1. monoclinic Zn2Ge3O8 in C2/m: r2SCAN average self-force constant of Zn 151 N/m, average self-force constant of Ge 448 N/m, average self-force constant of O 262 N/m